r²SCAN+rVV10 gives Y6CTe3Se2 in C2/m a R(450 nm) of 26 %, a R(550 nm) of 24 %, a R(633 nm) of 24 % and a R(650 nm) of 25 %.
r2SCAN predicts that PdMgBaGe2 in I-4m2 has a R(450 nm) of 47 %, a R(550 nm) of 44 %, a R(633 nm) of 43 % and a R(650 nm) of 42 %.
r2SCAN predicts that Pt2Ca3Sr in Pmc2_1 has a R(450 nm) of 31 %, a R(550 nm) of 60 %, a R(633 nm) of 65 % and a R(650 nm) of 65 %.
r2SCAN gives Ga2Pd3Ca2 in C2/m a R(450 nm) of 42 %, a R(550 nm) of 50 %, a R(633 nm) of 58 % and a R(650 nm) of 58 %.
r2SCAN predicts that PtZr3C in Imma has a R(450 nm) of 41 %, a R(550 nm) of 44 %, a R(633 nm) of 48 % and a R(650 nm) of 48 %.
r2SCAN gives PtY4Ge8 in Pmm2 a R(450 nm) of 49 %, a R(550 nm) of 51 %, a R(633 nm) of 50 % and a R(650 nm) of 50 %.
r2SCAN gives AgRh2B in R-3m a R(450 nm) of 50 %, a R(550 nm) of 53 %, a R(633 nm) of 57 % and a R(650 nm) of 59 %.
r2SCAN predicts that Cu2Pd8Ge in C2/m has a R(450 nm) of 57 %, a R(550 nm) of 62 %, a R(633 nm) of 65 % and a R(650 nm) of 66 %.